DFT results

Calculations on AlSiON glass (26.9 at.% Al, 14.5 at.% Si, 36.9 at.% O and 21.7 at.% N) with r2SCAN+rVV10 (remark: a learned potential made the glass) yield a vibrational contribution to the entropy at 300 K of 1.48 k_B per atom and a zero-point energy per atom of 98.3 meV per atom.